First-principles data

Task: estimate the r²SCAN result for Ag5AlS4 [I-4].
Answer: formation energy -0.4 eV per atom

Task: estimate the r²SCAN result for Sc4RuRh3 [Pmmm].
Answer: interband ε2 (0.5 eV) 70, interband ε2 (0.75 eV) 57, interband ε2 (1 eV) 43, interband ε2 (1.25 eV) 27, interband ε2 (1.5 eV) 19 and interband ε2 (2 eV) 10

Q: What does r²SCAN give for Mo3Mn8Ru [P3m1]?
A: The nearest neighbours (Mn–Mn) is 2.32 Å, the nearest neighbours (Mo–Mo) is 2.76 Å, the nearest neighbours (Mn–Ru) is 2.79 Å and the nearest neighbours (Mo–Ru) is 2.80 Å.

Q: What does MACE-MPA-0 (machine-learned potential) give for TaPd6Zn [P4/mmm]?
A: The elastic constant C44 is 95.13 GPa, the Poisson's ratio (Hill average) is 0.312, the longitudinal speed of sound in a polycrystal is 4.817 km/s, the transverse speed of sound in a polycrystal is 2.518 km/s and the elastic Debye temperature is 337.4 K.

Task: estimate the r²SCAN+rVV10 result for Cs2Zr9C9 [P4/nmm] (NM calculation).
Answer: density 4.57 g/cm³, cohesive energy 7.06 eV/atom and states at Fermi level 0.186 per eV per atom

Q: What does PBEsol give for Cs2PtCl2Br2 [Pmm2] (remark: without LO-TO splitting)?
A: The highest zone-center phonon frequency is 314 cm⁻¹.

Q: What does HSE06 give for LiCaYBr6 [P-31c]?
A: The theoretical least direct gap is 5.35 eV, the theoretical band gap with spin-orbit coupling is 5.08 eV and the theoretical least direct gap with spin-orbit coupling is 5.31 eV.

Q: What does r²SCAN+U give for Ba2NpF8 [C2/m]?
A: The formation energy is -4.1 eV per atom.